Task: estimate the r²SCAN result for BaZn2Si2 (space group I4/mmm, tetragonal).
Answer: average formation energy E_f for a vacancy set 1.23 eV

Task: estimate the r²SCAN+rVV10 result for melt-quenched amorphous In0.47Zn0.27W0.16Ga0.1O1.6 (remark: a learned potential made the glass).
Answer: density ρ 6.56 g/cc

Task: estimate the r²SCANh result for Sr8Ag7Cu(AsO4)8 (space group C2, monoclinic).
Answer: theoretical band gap with SOC 1.98 eV, density ρ 5.21 g/cc and E_hull (compound itself excluded from the hull) 47 meV per atom

Q: What does r²SCAN give for NiSnTe2 (space group R-3m, rhombohedral)?
A: The volume per atom is 24.0 Å³ per atom.

Q: What does PBEsol give for Hf3TaC2N2 (space group P4/mmm, tetragonal)?
A: The bulk modulus B_0 is 288 GPa.

Task: estimate the r²SCAN+rVV10 result for C11H12O5S (space group P-1).
Answer: elastic constant C45 -0.4 GPa, elastic constant C46 1.8 GPa and elastic constant C56 -0.5 GPa

Q: What does r²SCAN give for Mg14NiSn (space group P-6m2, hexagonal)?
A: The electronic density of states N(E_F) with SO coupling is 0.34 per eV per atom.

Q: What does r²SCAN and r²SCAN+rVV10 give for ZnIn2Se2S2 (space group C2, monoclinic) (remark: signs depend on the cell's orientation)?
A: The 12 component of the linear electro-optic tensor r is 4.20 pm/V, the 32 component of the linear electro-optic tensor r is -3.55 pm/V, the 61 component of the linear electro-optic tensor r is 3.33 pm/V, the 43 component of the linear electro-optic tensor r is -3.32 pm/V, the 41 component of the linear electro-optic tensor r is -0.14 pm/V and the 22 component of the linear electro-optic tensor r is 0.09 pm/V.

Task: estimate the r²SCAN result for Cs35Au36 (space group Pmm2).
Answer: formation enthalpy -0.36 eV/atom

Q: What does PBEsol give for ScAlTa2O8 (space group Imm2, orthorhombic)?
A: The formation enthalpy is -3.11 eV/atom.

Q: What does r²SCAN give for Ba2RuOF6 (space group Cc, monoclinic)?
A: The E_hull is 6 meV per atom, the E_coh is 5.07 eV/atom and the density ρ is 5.41 g/cc.

Q: What does r²SCAN give for Li3Nb6O11 (space group P-3m1, trigonal)?
A: The theoretical energy gap for the semiconducting spin direction is 1.33 eV.

Task: estimate the r²SCAN+rVV10 shifted to the HSE06 gap result for C7H16N2O4S (space group P-1).
Answer: RI (long-wavelength limit) 1.61, electronic dielectric constant 2.59, refractive index n (λ = 589 nm) 1.62, long-wavelength Δn 0.030, birefringence at a wavelength of 589 nm 0.029 and ν_d 68

Q: What does r²SCAN give for Ca2MgPt2 (space group Immm, orthorhombic)?
A: The vibrational free energy F_vib at T = 50 K is 27 meV per atom, the vibrational free energy F_vib at T = 100 K is 22 meV per atom, the vibrational free energy F_vib at T = 200 K is 0.0 meV per atom, the vibrational free energy F_vib at T = 298 K is -34 meV per atom, the vibrational free energy F_vib at T = 600 K is -180 meV per atom and the vibrational free energy F_vib at T = 1000 K is -433 meV per atom.

Task: estimate the G0W0 from HSE06 result for Sr3Fe2O5 (space group Immm, orthorhombic).
Answer: smallest direct QP gap between same-spin bands from one-shot GW on HSE06 2.41 eV, spin splitting of the conduction band edge (HSE06+G0W0) 0.00 eV, HSE06+G0W0 band gap 2.37 eV and VBM exchange splitting ΔE_ex (G₀W₀/HSE06) 0.00 eV

Task: estimate the r²SCAN+SOC result for BaAu2F12 (space group P-4m2, tetragonal).
Answer: valence-band spin-splitting energy 0.00 meV and CB spin splitting 0.00 meV

Task: estimate the r²SCAN+SOC result for FrZnBr3 (space group C2/m, monoclinic).
Answer: valence-band spin-splitting energy 0.00 meV, linear-in-k valence-band spin-splitting parameter 0.00 eV Å, CB spin splitting 0.00 meV and conduction-band spin-splitting coefficient α 0.00 eV Å

Task: estimate the r²SCAN+U result for Ti2TaO6 (110) (space group P4_2nm, tetragonal) (3 O termination above Ti4Ta2O6).
Answer: energy of the lowest unoccupied surface state below the CBM 0.12 eV and direction-averaged surface stress (tensile positive) 1.4 N/m

Task: estimate the HSE06 result for the In 3d5/2 core level of CuAu-ordered CuInS2 (space group P-4m2).
Answer: BE relative to the VBM 441.86 eV

Task: estimate the r²SCAN+U result for SrTiF5 (space group C2/c, monoclinic).
Answer: electron DOS mass m_de 20 m_0, electron effective density of states (Nc) at 300 K 2.3e+21 cm⁻³, E(next same-spin CB) − E(lowest CB) 0.09 eV, hole DOS mass m_dh 28 m_0 and VB effective density of states at 300 K 3.7e+21 cm⁻³

Q: What does r²SCAN+U give for Cu3MgCr4O12 (space group Im-3)?
A: The modulus of rigidity is 109 GPa, the elastic modulus is 282 GPa, the Poisson's ratio (μ) is 0.29, the density ρ is 5.47 g/cc, the bulk modulus under hydrostatic loading is 227 GPa and the universal anisotropy index (5G_V/G_R + K_V/K_R − 6) is 0.01.

Q: What does r²SCAN give for SrCuAgGe2 (space group I-4m2)?
A: The Ge 4p PDOS per atom integrated over occupied states is 3.4 and the germanium 4p band centre (filled states only, Fermi level at zero) is -2.71 eV.

Task: estimate the r²SCAN+rVV10 shifted to the HSE06 gap result for ZrP2S8 (space group P-4n2, tetragonal).
Answer: refractive index at 589 nm (E ⊥ c) 2.50 and refractive index n_c at 589 nm 2.37

Task: estimate the r²SCAN result for SrS3 (space group P-42_1m, tetragonal).
Answer: NLO coefficient d_powder 2.10 pm/V, maximum SHG coefficient d for parallel pump and harmonic polarizations 2.86 pm/V and Miller's delta 0.020 pm/V

Task: estimate the r²SCAN+rVV10 result for YAuSnSe3 (space group Pnma, orthorhombic).
Answer: volume per atom 26.1 Å³ per atom

Task: estimate the r²SCAN result for In2Al5P3As4 (space group R3m, rhombohedral) ([0001] axis strained uniaxially by -3%).
Answer: total (electronic + ionic) dielectric constant 10.6

Q: What does r²SCAN give for a Be atom occupying an Al lattice site (Be_Al) (site 1 of 3) in MoAl5 (space group P6_322, hexagonal) (1 in every 40 substituted)?
A: The lattice parameter a is 4.860 Å, the lattice parameter c is 8.815 Å, the ⟨d_NN⟩ (dopant site, 12-fold coordination) is 2.735 Å and the volumetric strain based on volume per atom is -0.709 %.

Q: What does r²SCAN give for K5V3O10 (space group P4_12_12, tetragonal)?
A: The K 3p PDOS per atom integrated over occupied states is 6.0, the K 3p-band center vs. VBM (occupied states) is -11.31 eV, the V 3d PDOS per atom integrated over occupied states is 3.0, the V 3d-band center vs. VBM (occupied states) is -2.74 eV, the O 2p PDOS per atom integrated over occupied states is 4.9 and the O 2p-band center vs. VBM (occupied states) is -1.69 eV.

Task: estimate the r²SCAN result for MnPd4Pt (space group P2/m, monoclinic).
Answer: modulus of rigidity 59.9 GPa, elastic modulus 162 GPa, Poisson's ratio (μ) 0.35, density ρ 12.5 g/cc, bulk modulus under hydrostatic loading 182 GPa and universal anisotropy index (5G_V/G_R + K_V/K_R − 6) 0.93

Task: estimate the r²SCAN result for InGaCuO4 (space group R3m, rhombohedral).
Answer: electronic DOS in a window of about ±0.2 eV centered on the Fermi energy 0.141 states/eV per atom, spin polarization ratio near the Fermi energy -93.81 % and maximum local spin moment 0.694 Bohr magnetons

Q: What does r²SCAN+rVV10 with HSE06 band edges give for antisite Rb on the Ag sublattice (Rb_Ag) in Rb2AgNbS4 (space group Fddd, orthorhombic)?
A: The (+/0) CTL above the VBM is 0.39 eV and the (+/0) CTL below the CBM is 2.74 eV.

Q: What does strained cells' stresses (r²SCAN) give for SrCaSn (space group Pnma, orthorhombic)?
A: The P-wave modulus (AMSET input) is 61 GPa.